First-principles data

the learned potential PET-OMATPES, at its own relaxed structure and not DFT's gives Ga2Mo4Ti (R-3m) a volume after relaxation with a machine learning potential of 15.33 Å³ per atom, an E_f (MLIP energies, MLIP-relaxed geometries) of 0.035 eV atom⁻¹ and a MLIP energy above competing phases (MLIP-relaxed structures) of 307 meV/atom.